Calculated properties

Crystal & Space group & Functional & Result \\
\hline
GaAl2PSb2 & P3m1 & PET-OMat-S+D3(BJ) (machine-learned potential) & unit cell volume 309.9 Å³; number of formula units Z 2; volume per atom 25.83 Å³ \\
FeAl12 & Im-3 & DFT-r2SCAN & unit cell volume 409.5 Å³; number of formula units Z 2 \\
AgBIF$_4$ & C2/m & r2SCAN+rVV10 & unit cell volume 454.4 Å³; number of atoms in the cell 28 \\
TeSe$_2$ & C2 & r2SCAN+rVV10 & unit cell volume (Z = 2) 172.9 Å³ \\
Ca2AuSi & Fm-3m & r2SCAN+SOC & unit cell volume (16 atoms) 370.7 Å³ \\
Ni$_7$Mg intermetallic & Fm$\bar{3}$m & DFT-PBEsol & unit cell volume 348.6 Å³; number of atoms in the cell 32; volume per atom 10.89 Å³ \\
strontium platinum antimonide (SrPtSb) & P$\bar{6}$m2 & DFT-PBEsol & unit cell volume (3 atoms) 78.30 Å³; volume per atom 26.10 Å³ \\
TiTa$_6$Re$_5$ intermetallic & Cmmm & r2SCAN+rVV10 & unit cell volume 387.6 Å³; number of atoms in the cell 24 \\
R-diniobium pentoxide & C2/m & rev-vdW-DF2 & unit cell volume 197.5 Å³; number of atoms in the cell 14 \\
ScAlN2 & P4/nmm & DFT-PBEsol & unit cell volume (8 atoms) 79.01 Å³ \\
zirconium titanium cobalt silicide (Zr$_2$TiCo$_2$Si$_3$) & Cmc2$_1$ & r2SCAN+rVV10 & unit cell volume 469.9 Å³; number of formula units Z 4 \\
ScGaZnO4 & R3m & MACE-MPA-0 (machine-learned potential) & unit cell volume (hexagonal axes) 245.9 Å³; number of atoms in the cell 21 \\
AlGaSnBi$_2$ intermetallic & P4/nmm & PET-OMat-S (machine-learned potential) & unit cell volume 269.9 Å³; number of atoms in the cell 10 \\
TaNb$_5$Ru$_2$ intermetallic & I4/mmm & MS-PBEl & unit cell volume 267.6 Å³; number of formula units Z 2 \\
MoSi2-type PdTi$_2$ & I4/mmm & MACE-MPA-0 (machine-learned potential) & unit cell volume (6 atoms) 95.97 Å³; volume per atom 15.99 Å³ \\
TiMoN2 & P-6m2 & DFT-PBEsol & unit cell volume (Z = 1) 38.63 Å³ \\
ordered InTe$_{0.5}$Se$_{0.5}$ & R3m & PBE+D3 & unit cell volume (hexagonal axes) 399.7 Å³; number of atoms in the cell 12 \\
GeSi$_5$ & I$\bar{4}$m2 & GFN1-xTB (tight binding) & unit cell volume 268.2 Å³; number of formula units Z 2 \\
ordered ZnSe$_{0.25}$Te$_{0.75}$ & Cmmm & DFT-PBEsol & unit cell volume (16 atoms) 345.7 Å³ \\
Ba3Bi2F12 & P1 & DFT-r2SCAN & unit cell volume 291.4 Å³; number of atoms in the cell 17 \\
YB$_2$C$_2$ & I4/mcm & rev-vdW-DF2 & unit cell volume 202.6 Å³; number of atoms in the cell 20 \\
caesium-I & - & DFT (LDA) & unit cell volume 151.5 Å³; number of atoms in the cell 2 \\
ordered Cs$_{0.5}$Rb$_{0.5}$Ag$_2$I$_3$ & Amm2 & DFT-PBEsol & unit cell volume 909.0 Å³; number of atoms in the cell 24 \\
lithium strontium antimonide (Li$_4$SrSb$_2$) & R$\bar{3}$m & PET-MAD-S 1.6 (machine-learned potential) & unit cell volume (hexagonal axes) 487.8 Å³; number of formula units Z 3; volume per atom 23.23 Å³ \\
Ba$_2$Pd$_2$In intermetallic & Fdd2 & DFT-r2SCAN & unit cell volume (Z = 8) 1149 Å³ \\
iron scandium nitride (Fe$_6$Sc$_2$N) & P4/mmm & DFT-PBEsol & unit cell volume (9 atoms) 104.8 Å³ \\
B8 aluminum monophosphide & - & r2SCAN-L & unit cell volume 63.49 Å³; number of atoms in the cell 4; volume per atom 15.87 Å³ \\
MoGeSi & I4mm & DFT (LDA) & unit cell volume 83.19 Å³; number of atoms in the cell 6 \\
cubic vanadium(IV) carbide & - & DFT-PBE & unit cell volume 71.72 Å³; number of formula units Z 4; volume per atom 8.965 Å³ \\
Co$_4$Ni intermetallic & I4/m & DFT-r2SCAN & unit cell volume 107.0 Å³; number of atoms in the cell 10 \\
Ag$_2$SrGeO$_4$ & I222 & DFT-r2SCAN & unit cell volume (Z = 2) 235.4 Å³ \\
terbium vanadium oxide (Tb$_2$V$_2$O$_7$) & Fd$\bar{3}$m & DFT-r2SCAN & unit cell volume (Z = 8) 1007 Å³ \\